First-principles data

TlSb3F18 (space group P-3) by r2SCAN+rVV10 → isochoric heat capacity (50 K) 117 J/(mol K), isochoric heat capacity (100 K) 238 J/(mol K), isochoric heat capacity (200 K) 374 J/(mol K), isochoric heat capacity (298 K) 444 J/(mol K), isochoric heat capacity (600 K) 517 J/(mol K), isochoric heat capacity (1000 K) 537 J/(mol K)
RhSi (space group Pnma) by r²SCAN → isochoric heat capacity (50 K) 7.0 J/(mol K), isochoric heat capacity (100 K) 21.2 J/(mol K), isochoric heat capacity (200 K) 37.6 J/(mol K), isochoric heat capacity (298 K) 43.6 J/(mol K), isochoric heat capacity (600 K) 48.2 J/(mol K), isochoric heat capacity (1000 K) 49.2 J/(mol K)
In2SnTeO8 (space group No. 65) by r²SCAN → isochoric heat capacity (50 K) 32 J/(mol K), isochoric heat capacity (100 K) 92 J/(mol K), isochoric heat capacity (200 K) 175 J/(mol K), isochoric heat capacity (298 K) 223 J/(mol K), isochoric heat capacity (600 K) 275 J/(mol K), isochoric heat capacity (1000 K) 290 J/(mol K)
La2HfO5 (space group No. 62) by r²SCAN → isochoric heat capacity (50 K) 36.0 J/(mol K), isochoric heat capacity (100 K) 80.8 J/(mol K), isochoric heat capacity (200 K) 138.4 J/(mol K), isochoric heat capacity (298 K) 164.8 J/(mol K), isochoric heat capacity (600 K) 189.6 J/(mol K), isochoric heat capacity (1000 K) 196.0 J/(mol K)
Mg2VN3 (space group No. 36) by r²SCAN → isochoric heat capacity (50 K) 7.8 J/(mol K), isochoric heat capacity (100 K) 31.2 J/(mol K), isochoric heat capacity (200 K) 76.2 J/(mol K), isochoric heat capacity (298 K) 103.8 J/(mol K), isochoric heat capacity (600 K) 134.4 J/(mol K), isochoric heat capacity (1000 K) 144.0 J/(mol K)
CuAl (space group Pnma) by r²SCAN → isochoric heat capacity (50 K) 9.6 J/(mol K), isochoric heat capacity (100 K) 25.8 J/(mol K), isochoric heat capacity (200 K) 40.8 J/(mol K), isochoric heat capacity (298 K) 45.4 J/(mol K), isochoric heat capacity (600 K) 48.8 J/(mol K), isochoric heat capacity (1000 K) 49.4 J/(mol K) [experiment: CuAl (C2/m): heat capacity 48.2 J/(mol K) (298 K)]
Sr2TcO4 (space group No. 139) by r²SCAN → isochoric heat capacity (50 K) 28.0 J/(mol K), isochoric heat capacity (100 K) 72.1 J/(mol K), isochoric heat capacity (200 K) 121.1 J/(mol K), isochoric heat capacity (298 K) 143.5 J/(mol K), isochoric heat capacity (600 K) 165.2 J/(mol K), isochoric heat capacity (1000 K) 170.8 J/(mol K)
EuCuSF (space group P4/nmm) by r²SCAN → isochoric heat capacity (50 K) 32.8 J/(mol K), isochoric heat capacity (100 K) 62.4 J/(mol K), isochoric heat capacity (200 K) 86.0 J/(mol K), isochoric heat capacity (298 K) 93.2 J/(mol K), isochoric heat capacity (600 K) 98.0 J/(mol K), isochoric heat capacity (1000 K) 99.2 J/(mol K)
HgAu2F8 (space group P4/mcc) by r²SCAN → isochoric heat capacity (50 K) 75 J/(mol K), isochoric heat capacity (100 K) 136 J/(mol K), isochoric heat capacity (200 K) 202 J/(mol K), isochoric heat capacity (298 K) 232 J/(mol K), isochoric heat capacity (600 K) 262 J/(mol K), isochoric heat capacity (1000 K) 270 J/(mol K)
BaPtGe3 (space group No. 107) by r²SCAN → isochoric heat capacity (50 K) 50.5 J/(mol K), isochoric heat capacity (100 K) 94.0 J/(mol K), isochoric heat capacity (200 K) 115.5 J/(mol K), isochoric heat capacity (298 K) 120.5 J/(mol K), isochoric heat capacity (600 K) 123.5 J/(mol K), isochoric heat capacity (1000 K) 124.5 J/(mol K)
Si2Te (space group No. 63) by r2SCAN+rVV10 → isochoric heat capacity (50 K) 20.7 J/(mol K), isochoric heat capacity (100 K) 35.7 J/(mol K), isochoric heat capacity (200 K) 55.5 J/(mol K), isochoric heat capacity (298 K) 64.2 J/(mol K), isochoric heat capacity (600 K) 72.0 J/(mol K), isochoric heat capacity (1000 K) 73.8 J/(mol K)
Pd5Cu5B2 (space group No. 216) by r²SCAN → isochoric heat capacity (50 K) 82 J/(mol K), isochoric heat capacity (100 K) 178 J/(mol K), isochoric heat capacity (200 K) 250 J/(mol K), isochoric heat capacity (298 K) 274 J/(mol K), isochoric heat capacity (600 K) 292 J/(mol K), isochoric heat capacity (1000 K) 296 J/(mol K)
Ti3Ni4Bi2Sb2 (space group No. 121) by r²SCAN → isochoric heat capacity (50 K) 65 J/(mol K), isochoric heat capacity (100 K) 158 J/(mol K), isochoric heat capacity (200 K) 234 J/(mol K), isochoric heat capacity (298 K) 255 J/(mol K), isochoric heat capacity (600 K) 270 J/(mol K), isochoric heat capacity (1000 K) 273 J/(mol K)
BaSeO4 (barium selenate) (space group No. 88) by r²SCAN → isochoric heat capacity (50 K) 34.8 J/(mol K), isochoric heat capacity (100 K) 64.8 J/(mol K), isochoric heat capacity (200 K) 96.0 J/(mol K), isochoric heat capacity (298 K) 113.4 J/(mol K), isochoric heat capacity (600 K) 136.8 J/(mol K), isochoric heat capacity (1000 K) 144.6 J/(mol K)
ZnMnSi2O6 (space group No. 15) by r2SCAN+U → isochoric heat capacity (50 K) 24 J/(mol K), isochoric heat capacity (100 K) 67 J/(mol K), isochoric heat capacity (200 K) 130 J/(mol K), isochoric heat capacity (298 K) 168 J/(mol K), isochoric heat capacity (600 K) 219 J/(mol K), isochoric heat capacity (1000 K) 237 J/(mol K)
VS (vanadium monosulfide) (space group No. 63) by r²SCAN → isochoric heat capacity (50 K) 5.8 J/(mol K), isochoric heat capacity (100 K) 21.2 J/(mol K), isochoric heat capacity (200 K) 38.4 J/(mol K), isochoric heat capacity (298 K) 44.2 J/(mol K), isochoric heat capacity (600 K) 48.4 J/(mol K), isochoric heat capacity (1000 K) 49.4 J/(mol K)
K4PtAs2 (space group No. 166) by r2SCAN+rVV10 → isochoric heat capacity (50 K) 94.5 J/(mol K), isochoric heat capacity (100 K) 142.1 J/(mol K), isochoric heat capacity (200 K) 164.5 J/(mol K), isochoric heat capacity (298 K) 170.1 J/(mol K), isochoric heat capacity (600 K) 173.6 J/(mol K), isochoric heat capacity (1000 K) 174.3 J/(mol K)
As2O5 (arsenic pentoxide) (space group No. 92) by r²SCAN → isochoric heat capacity (50 K) 12.6 J/(mol K), isochoric heat capacity (100 K) 39.9 J/(mol K), isochoric heat capacity (200 K) 88.2 J/(mol K), isochoric heat capacity (298 K) 118.3 J/(mol K), isochoric heat capacity (600 K) 154.7 J/(mol K), isochoric heat capacity (1000 K) 166.6 J/(mol K) [experiment: As2O5 (P212121): heat capacity 115.9 J/(mol K) (298.15 K)]
NASICON-type RbTi2(PO4)3 by r²SCAN → isochoric heat capacity (50 K) 49 J/(mol K), isochoric heat capacity (100 K) 122 J/(mol K), isochoric heat capacity (200 K) 230 J/(mol K), isochoric heat capacity (298 K) 295 J/(mol K), isochoric heat capacity (600 K) 389 J/(mol K), isochoric heat capacity (1000 K) 425 J/(mol K)
AgIn2AsS2 (space group No. 119) by r2SCAN+rVV10 → isochoric heat capacity (50 K) 55.8 J/(mol K), isochoric heat capacity (100 K) 95.4 J/(mol K), isochoric heat capacity (200 K) 130.2 J/(mol K), isochoric heat capacity (298 K) 139.8 J/(mol K), isochoric heat capacity (600 K) 147.0 J/(mol K), isochoric heat capacity (1000 K) 148.8 J/(mol K)
TbS2 (terbium disulfide) (space group No. 14) by r²SCAN → isochoric heat capacity (50 K) 18.3 J/(mol K), isochoric heat capacity (100 K) 41.4 J/(mol K), isochoric heat capacity (200 K) 62.1 J/(mol K), isochoric heat capacity (298 K) 68.4 J/(mol K), isochoric heat capacity (600 K) 73.2 J/(mol K), isochoric heat capacity (1000 K) 74.1 J/(mol K)
γ-manganese oxyhydroxide (MnO(OH)) (space group No. 14) by r2SCAN+U → isochoric heat capacity (50 K) 5.2 J/(mol K), isochoric heat capacity (100 K) 19.2 J/(mol K), isochoric heat capacity (200 K) 44.4 J/(mol K), isochoric heat capacity (298 K) 59.2 J/(mol K), isochoric heat capacity (600 K) 79.2 J/(mol K), isochoric heat capacity (1000 K) 88.8 J/(mol K) [experiment: heat capacity 64.8 J/(mol K) (manganite, 293 to 325 K)]
Ca3Fe2N4 (space group No. 44) by r²SCAN → isochoric heat capacity (50 K) 29.7 J/(mol K), isochoric heat capacity (100 K) 84.6 J/(mol K), isochoric heat capacity (200 K) 147.6 J/(mol K), isochoric heat capacity (298 K) 177.3 J/(mol K), isochoric heat capacity (600 K) 208.8 J/(mol K), isochoric heat capacity (1000 K) 218.7 J/(mol K)
laurionite (lead hydroxychloride) (Pb(OH)Cl) by r²SCAN → isochoric heat capacity (50 K) 32.0 J/(mol K), isochoric heat capacity (100 K) 50.8 J/(mol K), isochoric heat capacity (200 K) 69.2 J/(mol K), isochoric heat capacity (298 K) 78.4 J/(mol K), isochoric heat capacity (600 K) 87.6 J/(mol K), isochoric heat capacity (1000 K) 91.2 J/(mol K)